Calculated properties

GeHfRu (P-6m2) by PBEsol => cell volume V (3 atoms) 48.70 Å³
In5P2Sb3 (I-4m2) by HISS => cell volume V 608.7 Å³, number of formula units Z 2
Al8BeCo3O16 (P6_3mc) by r²SCAN+U => cell volume V (56 atoms) 516.3 Å³
C2GaHf4In (C2/m) by r2SCAN => cell volume V 540.0 Å³, number of formula units Z 4, volume per atom 16.87 Å³
C11H11NO3S2 (P-1) by r²SCAN+rVV10 => cell volume V 566.2 Å³, number of formula units Z 2
Ti2Ru4IrAl3 (P4mm) by PBEsol => cell volume V (10 atoms) 136.2 Å³, volume per atom 13.62 Å³
Y3Sc2SiTe5 (C2/m) by r2SCAN => cell volume V (22 atoms) 652.8 Å³, volume per atom 29.67 Å³
C1b MnNiSb by r2SCAN => cell volume V 204.7 Å³, number of atoms in the cell 12
Al3As4GaMg4O4 (P1) by HSE06 => cell volume V 266.7 Å³, number of atoms in the cell 16, volume per atom 16.67 Å³
F4K3Tl (Amm2) by r2SCAN => cell volume V 313.9 Å³, number of atoms in the cell 16
stannite Cu2HgS4Sn by vdW-DF3-opt2 => cell volume V (Z = 2) 343.3 Å³
AlCu (R-3m) by PBEsol => cell volume V (hexagonal axes) 79.41 Å³, number of formula units Z 3, volume per atom 13.24 Å³
Bi2MnNiO6 (R3) by r²SCAN+U => cell volume V (hexagonal axes) 355.5 Å³, number of atoms in the cell 30
BeGeP2 (I-42d) by r2SCAN => cell volume V 279.5 Å³, number of formula units Z 4
SeYb (Pm-3m) by PBEsol => cell volume V (2 atoms) 44.40 Å³
CsLiOS (P3m1) by SevenNet-0 (machine-learned potential) => cell volume V 213.5 Å³, number of atoms in the cell 8
Ba3Ca3HgSn2 (P-62m) by PBE => cell volume V (Z = 1) 346.5 Å³
SmCo2Si2 (I4/mmm) by MACE-MPA-0 (machine-learned potential) => cell volume V (10 atoms) 150.8 Å³
Mo3W (P4/mmm) by MACE-MPA-0 (machine-learned potential) => cell volume V 63.03 Å³, number of formula units Z 1
Zn4FeScO7 (P3m1) by r²SCAN+U => cell volume V (Z = 1) 151.2 Å³, volume per atom 11.63 Å³
O3SnZn (Ibam) by MACE-MPA-0 (machine-learned potential) => cell volume V (Z = 8) 730.0 Å³, volume per atom 18.25 Å³
Ti3NbSb4 (P-3m1) by r2SCAN => cell volume V (Z = 1) 176.9 Å³, volume per atom 22.11 Å³
Al4AsP3 (R3m) by PBEsol => cell volume V (hexagonal axes) 506.4 Å³, number of formula units Z 3, volume per atom 21.10 Å³
Sr2ZrPbO6 (P4/mmm) by PBEsol => cell volume V (Z = 1) 145.8 Å³, volume per atom 14.58 Å³
Ga4InP5 (R3m) by r2SCAN => cell volume V (hexagonal axes) 639.5 Å³, number of atoms in the cell 30
PtCu2Te6 (P-31m) by SevenNet-0 (machine-learned potential) => cell volume V 219.4 Å³, number of formula units Z 1
chalcopyrite Sb2SnZn by r²SCAN+rVV10 => cell volume V 496.8 Å³, number of formula units Z 4
InNbSi2 (R3m) by PBEsol => cell volume V (hexagonal axes) 222.3 Å³, number of formula units Z 3, volume per atom 18.53 Å³
rock-salt LaS (Fm-3m) by PBE => cell volume V 204.9 Å³, number of formula units Z 4
Pb2S3Sn4Te3 (P3m1) by PET-OMat-S (machine-learned potential) => cell volume V 353.2 Å³, number of formula units Z 1, volume per atom 29.44 Å³
Ba3Cu (Cmmm) by PBEsol => cell volume V 389.7 Å³, number of formula units Z 2, volume per atom 48.71 Å³
Ag2Al2STe3 (P1) by PET-OMAD-S+D3(BJ) (machine-learned potential) => cell volume V 207.5 Å³, number of formula units Z 1